{"formula": "Fe2 Mn3 O6", "sg": "P1", "xc": "PBE+U", "magnetic moment [μB per formula unit]": 0.00}
{"formula": "Al3 C1 Hf3", "sg": "Fd-3m", "xc": "DFT-r2SCAN", "total magnetic moment [μB/formula unit]": 0.00}
{"formula": "Ca7 Fe2 O9", "sg": "Imm2", "xc": "r2SCAN+U", "total spin moment per formula unit [μB]": 0.00}
{"formula": "Ba1 La1 Pd4 Ra2", "sg": "Pm", "xc": "DFT-r2SCAN", "net magnetic moment [μB/formula unit]": 0.00}